Calculated properties

MnSnSb (Fmmm) by DFT-r2SCAN -> volume-normalized absorption cross section of a small nanosphere in water (400–700 nm) 11 μm²/μm³, volume-normalized absorption cross section of a small nanosphere in water (700–1350 nm) 2.8 μm²/μm³
Cu₂ZnGeTe₃S (Cm) by r2SCAN+rVV10 -> volume-normalized absorption cross section of a small nanosphere in water (400–700 nm) 7.2 μm²/μm³, volume-normalized absorption cross section of a small nanosphere in water (700–1350 nm) 4.0 μm²/μm³
La₂GeN (Cmcm) by DFT-r2SCAN -> volume-normalized absorption cross section of a small nanosphere in water (400–700 nm) 14 μm²/μm³, volume-normalized absorption cross section of a small nanosphere in water (700–1350 nm) 7.4 μm²/μm³
Ti₃Fe₂Sn₃ (P6̄2m) by DFT-r2SCAN -> volume-normalized absorption cross section of a small nanosphere in water (400–700 nm) 13 μm²/μm³, volume-normalized absorption cross section of a small nanosphere in water (700–1350 nm) 3.9 μm²/μm³
CoPTe (Pmn2₁) by DFT-r2SCAN -> volume-normalized absorption cross section of a small nanosphere in water (400–700 nm) 7.2 μm²/μm³, volume-normalized absorption cross section of a small nanosphere in water (700–1350 nm) 1.4 μm²/μm³
TlAg₃MnSe₄ (P4̄3m) by r2SCAN+rVV10 -> volume-normalized absorption cross section of a small nanosphere in water (400–700 nm) 10 μm²/μm³, volume-normalized absorption cross section of a small nanosphere in water (700–1350 nm) 8.9 μm²/μm³
Ti3PtN (Cmcm) by DFT-r2SCAN -> volume-normalized absorption cross section of a small nanosphere in water (400–700 nm) 16 μm²/μm³, volume-normalized absorption cross section of a small nanosphere in water (700–1350 nm) 4.6 μm²/μm³
SmCoSi (P4/nmm) by DFT-r2SCAN -> volume-normalized absorption cross section of a small nanosphere in water (400–700 nm) 17 μm²/μm³, volume-normalized absorption cross section of a small nanosphere in water (700–1350 nm) 6.4 μm²/μm³
Sc₅Rh₆Zn (Immm) by DFT-r2SCAN -> volume-normalized absorption cross section of a small nanosphere in water (400–700 nm) 21 μm²/μm³, volume-normalized absorption cross section of a small nanosphere in water (700–1350 nm) 4.9 μm²/μm³
SrLa₂Ni₂ (P4/mbm) by DFT-r2SCAN -> volume-normalized absorption cross section of a small nanosphere in water (400–700 nm) 18 μm²/μm³, volume-normalized absorption cross section of a small nanosphere in water (700–1350 nm) 5.6 μm²/μm³
MgRuAl₁₁ (C2/m) by DFT-r2SCAN -> volume-normalized absorption cross section of a small nanosphere in water (400–700 nm) 7.7 μm²/μm³, volume-normalized absorption cross section of a small nanosphere in water (700–1350 nm) 2.4 μm²/μm³
PdPt₃Zn₇ (Cmcm) by DFT-r2SCAN -> volume-normalized absorption cross section of a small nanosphere in water (400–700 nm) 22 μm²/μm³, volume-normalized absorption cross section of a small nanosphere in water (700–1350 nm) 5.5 μm²/μm³